First-principles data

At the MACE-MPA-0 (machine-learned potential) level, orthorhombic Ge3 Si3 Ta10 in No. 42 shows a volume of the unit cell of 1034 Å³, a number of formula units Z of 4 and a volume per atom of 16.16 Å³.